Computed values

compound, space group, system, functional, remark, substitution energy E_sub [eV]
Mo6SnSe8 Chevrel phase, -, "Ga-on-Sn substitution, substitution level 1/4", DFT (r2SCAN), -, 0.2
BaTiO3, Amm2, "Cd substituting for Ti, 1 in 8", SCAN+rVV10, doubtful: it includes the strain energy of another functional's geometry, 10.0
Pu4As3P, Pm-3m, "Zn substituting for P, 1 in 4", DFT-PBEsol, -, 3.1
tetragonal Hf2Ge, I4/mcm, "Ba-on-Hf substitution, substitution level 1/16", r²SCAN+SOC, doubtful: it includes the strain energy of another functional's geometry, 4.3
orthorhombic V3Cr5, Cmmm, "Nb-on-vanadium substitution (site 1 of 2), substitution level 1/12", TM, doubtful: it includes the strain energy of another functional's geometry, 0.7
rhombohedral SnSb2Te4, R-3m, "Al-on-Sn substitution, substitution level 1/4", rev-vdW-DF2, -, 0.3
monoclinic InAl5As5Sb, Pm, "S-on-As substitution (site 2 of 5), substitution level 1/20", DFT-PBEsol, -, 0.0
monoclinic CdHg6Te7, Cm, "Bi-on-Te substitution (site 2 of 7), substitution level 1/21", MACE-MPA-0 (machine-learned potential), -, 1.1
cubic ZnO2, -, "Al-on-Zn substitution, substitution level 1/16", DFT-PBEsol, -, -1.9
beta-MoB2, -, "Pb-on-Mo substitution, substitution level 1/8", PET-OMat-S (machine-learned potential), -, 7.5
monoclinic Sc5ZrRu6, C2/m, "Ta-on-Sc substitution (site 3 of 3), substitution level 1/10", hybrid DFT (HSE06), -, -0.9
tetragonal MgScCo4B4, P4/mmm, "Zn-on-Mg substitution, substitution level 1/4", DFT (r2SCAN), -, 0.8